Computed values

Formula  Symmetry  Functional  Volume [Å³ per atom]
K3GaS3  P21/c  DFT (r2SCAN)  28.8
ordered W₀.₁₂₅Mo₀.₈₇₅  Cmmm, No. 65  PET-OMAD-S (machine-learned potential)  15.4